Computed values

Within r2SCAN, Ba1 Ga1 Ir2 P1 (I4mm, no. 107) is found to have a Ga 4p orbital occupancy per atom of 2.4, a gallium 4p band centre (filled states only, Fermi level at zero) of -3.09 eV, a P 3p orbital occupancy per atom of 3.7 and a phosphorus 3p band centre (filled states only, Fermi level at zero) of -4.93 eV. Within r2SCAN+rVV10, Ge2 Na4 Se6 Sr1 (C2, no. 5) is found to have a Ge 4s orbital occupancy per atom of 1.3, an occupied Ge 4s band center relative to the valence band maximum of -8.78 eV, a Ge 4p orbital occupancy per atom of 2.4, a Se 4p orbital occupancy per atom of 4.9 and an occupied Se 4p band center relative to the valence band maximum of -1.42 eV. C10H14N2O4Se (P21, no. 4) was studied in r2SCAN+rVV10, where its C 2p orbital occupancy per atom equals 2.5, its occupied C 2p band center relative to the valence band maximum equals -5.46 eV, its H 1s orbital occupancy per atom equals 0.6, its occupied H 1s band center relative to the valence band maximum equals -5.71 eV, its O 2p orbital occupancy per atom equals 4.7 and its occupied O 2p band center relative to the valence band maximum equals -3.80 eV. Ga3 N3 Nb2 V4 (C2/c, no. 15) was studied in r2SCAN, where its Nb 4d orbital occupancy per atom equals 3.9, its niobium 4d band centre (filled states only, Fermi level at zero) equals -3.21 eV, its V 3d orbital occupancy per atom equals 3.8, its vanadium 3d band centre (filled states only, Fermi level at zero) equals -2.58 eV, its Ga 4s orbital occupancy per atom equals 1.0 and its gallium 4s band centre (filled states only, Fermi level at zero) equals -7.52 eV.